Computed values

Compound	Space group	Method	Log moment slope with log volume	Hydrostatic bulk modulus [GPa]
BaCa2F7	C2/m	DFT-r2SCAN	0.15	65.4